DFT results

| crystal | space group | theory | remark | p type limit above valence band [eV] |
|---|---|---|---|---|
| MgO5Zn4 | P3m1, trigonal | r²SCAN with HSE06 band edges | only lower bounds | 0.07 |